We ran PBE on monoclinic ordered Pb3Mg0.5Zn0.5Se4 (P2/m) and found that its unit cell volume is 439.2 Å³ and its number of atoms in the cell is 16.